DFT results

Pd2CuSn (No. 123); optB88-vdW (remark: without LO-TO splitting); highest phonon wavenumber at q = 0 (without LO–TO splitting): 181 1/cm
Ta5Cu (No. 12); DFT-PBEsol (remark: without LO-TO splitting); highest phonon wavenumber at q = 0 (without LO–TO splitting): 219 1/cm
Y2ZrScP2 (Immm), -0.8% biaxial strain in the (001) plane; PET-OMAD-S (machine-learned potential) (remark: without LO-TO splitting); highest phonon wavenumber at q = 0 (without LO–TO splitting): 275 1/cm
WAlO4 (No. 12), strained +1.5% in shear between [100] and [010]; DFT-PBEsol (remark: without LO-TO splitting); highest phonon wavenumber at q = 0 (without LO–TO splitting): 874 1/cm